Computed values

Y2MnCo2 (space group Immm) was studied in r²SCAN, where its mean atomic volume equals 18.8 A^3/atom. Within PET-MAD-S 1.6 (machine-learned potential), monoclinic Ag2CdGeSe2Te2 (space group C2) (-1% [010] uniaxial strain) is found to have a lowest zone-centre optic mode frequency (negative when imaginary) of 28.85 cm⁻¹. a film of cubic Co2FeAl (110) on cubic BP (110) was studied in r2SCAN+rVV10, where its minimum atom–atom distance between film and substrate equals 2.06 Å and its interface dipole Δ equals -0.517 eV. Within r²SCAN, tetragonal Zr8LiPdAg2 (space group I4/mmm) (+4.5% shear deformation between [100] and [001]) (remark: without LO-TO splitting) is found to have an ω_max(Γ) of 420 cm⁻¹. MgPtGa (space group P63/mmc) was studied in r²SCAN, where its reflectivity (450 nm) equals 41 %, its reflectivity (550 nm) equals 71 %, its reflectivity (633 nm) equals 76 % and its reflectivity (650 nm) equals 78 %. Within r²SCAN, orthorhombic Zr3Pt3ZnAl2 (space group Amm2) is found to have an elastic stiffness C44 of 72.1 GPa, an elastic stiffness C55 of 88.3 GPa and an elastic stiffness C66 of 87.9 GPa. Within r²SCAN, rhombohedral Ti2AlN (space group R3m) is found to have an interband ε_2 at 3 eV of 14 and an interband ε_2 at 5 eV of 15. Within r²SCAN, monoclinic Ca6Pd2N (space group P21/c) is found to have a shear modulus of 17.3 GPa, an E of 44.8 GPa, a Poisson ratio of 0.30, a ρ_calc of 3.26 g/cc, a bulk modulus of 37.0 GPa and a universal anisotropy index (5G_V/G_R + K_V/K_R − 6) of 0.47. monoclinic CsZnInBr2Cl4 (space group C2) was studied in r²SCAN, where its lowest zone-centre optic mode frequency (negative when imaginary) equals 35.25 cm⁻¹, its one-third of the trace of the high-frequency dielectric tensor equals 2.803 and its polarization-averaged long-wavelength refractive index equals 1.674. Within r2SCAN+rVV10, cubic Po(100) surface (space group Pm-3m) (outermost layer Po, subsurface Po) is found to have a surface energy σ of 0.34 J m-2. rhombohedral TlSc3(BO3)4 (space group R32) was studied in r²SCAN, where its specific heat c_v at 298 K equals 0.554 J/g·K. hexagonal VMoTe4 (space group P-6m2) was studied in r2SCAN+rVV10, where its electron effective mass m* equals 1.40 mₑ. Within r²SCAN, Ti4WGe5Sb5 (space group Fmmm) is found to have a compression modulus of 97 GPa. Within HSE06, monoclinic SrAsH (space group P21/m) is found to have a calculated E_g^dir of 1.394 eV. Fr3KF4 (space group Cmmm) was studied in r²SCAN, where its K–F nearest-neighbor distance equals 2.79 Å and its Fr–F nearest-neighbor distance equals 2.99 Å. Within r2SCAN+rVV10, the 237Np Mössbauer parameters of monoclinic NpO2Br (space group P21/m) is found to have a Np isomer shift δ (vs. NpAl2) of -32 mm/s. tetragonal AgZn2GaTe4 (space group I-42m) (temperature: 300) was studied in derived from AMSET without the carriers' screening of phonons (r2SCAN's bands fitted to HSE06's, with spin-orbit coupling), and from the phonons' Boltzmann equation (r2SCAN), where its p-type zT_max at 600 K with κ_lat extrapolated from 300 K equals 0.39. Within r²SCAN, orthorhombic Ca2Mg3Ag4 (space group Cmce) is found to have a bandwidth of hyperbolic dispersion of 0.00 eV and a mean imaginary part of the interband dielectric function from 800 to 2500 nm of 44. BaSb2F12 (space group P-1) was studied in diffusion Monte Carlo on cohesion (with LDA's fixed nodes, against r2SCAN+rVV10), where its diffusion Monte Carlo correction to the cohesive energy equals -0.11 eV atom⁻¹. hexagonal LuTa7O19 (space group P-6c2) was studied in r²SCAN, where its r2SCAN electronic dielectric constant equals 5.06. tetragonal ZrTa2Ga2 (space group P4/mbm) was studied in r²SCAN, where its bandgap calculated with spin–orbit coupling (SOC) equals 0.00 eV. Within HSE06, monoclinic CsRbAl6Ge2Sb4 (space group Pm) (temperature: 300) is found to have a four-phonon scattering fraction for heat-carrying phonons at 300 K (BTE, HSE06) of 26.8 % and a phonon MFP at 50% of cumulative κ_L at 300 K from the HSE06 Boltzmann transport equation of 4.3 nm. Within r2SCAN+rVV10, beta-ReCl4 is found to have a shear modulus of 12.2 GPa, an E of 29.7 GPa, a Poisson ratio of 0.22, a ρ_calc of 4.59 g/cc, a bulk modulus of 15.4 GPa and a universal anisotropy index (5G_V/G_R + K_V/K_R − 6) of 1.1. Within r²SCAN, orthorhombic Ba3Pt2Au (space group Cmmm) is found to have a volume-normalized absorption cross section of a small nanosphere in water (400–700 nm) of 14 μm²/μm³ and a volume-normalized absorption cross section of a small nanosphere in water (700–1350 nm) of 8.7 μm²/μm³.